Task: estimate the r2SCAN result for CaLa2Ir (space group R-3m).
Answer: energy above the hull (EAH) 35 meV per atom, cohesive energy E<sub>c</sub> 4.75 eV per atom, DOS at the Fermi level 0.94 per eV per atom, unrenormalized Sommerfeld coefficient γ<sub>0</sub> 8.92 mJ/(mol K²), density 5.55 g/cm3 and formation energy with SOC -0.456 eV per atom

Task: estimate the r2SCAN result for Tm<sub>2</sub>Mo<sub>3</sub>Si<sub>4</sub> (space group P2<sub>1</sub>/c).
Answer: energy above the hull (EAH) 7 meV per atom, DOS at the Fermi level 0.29 per eV per atom, unrenormalized Sommerfeld coefficient γ<sub>0</sub> 6.21 mJ/(mol K²) and density 8.32 g/cm3

Q: What does r2SCAN give for CaAu<sub>6</sub>Zn<sub>6</sub> (space group Immm)?
A: The energy above the hull (EAH) is 0.0 meV per atom, the cohesive energy E<sub>c</sub> is 2.79 eV per atom, the DOS at the Fermi level is 0.27 per eV per atom, the unrenormalized Sommerfeld coefficient γ<sub>0</sub> is 8.2 mJ/(mol K²), the density is 12.36 g/cm3 and the formation energy with SOC is -0.372 eV per atom.

Q: What does r2SCAN give for Cu<sub>3</sub>Au (space group P6<sub>3</sub>/mmc)?
A: The energy above the hull (EAH) is 8 meV per atom, the cohesive energy E<sub>c</sub> is 3.81 eV per atom, the DOS at the Fermi level is 0.31 per eV per atom, the unrenormalized Sommerfeld coefficient γ<sub>0</sub> is 2.92 mJ/(mol K²), the density is 12.36 g/cm3 and the formation energy with SOC is -0.045 eV per atom.
Measurements on Cu3Au (phase not stated) find a formation enthalpy of -27.5 kJ/mol, or -0.0712 eV/atom (298 K). Measurements on Cu3Au (disordered fcc (A1), Fm-3m) find a Sommerfeld coefficient of 2.72 mJ/(mol K²).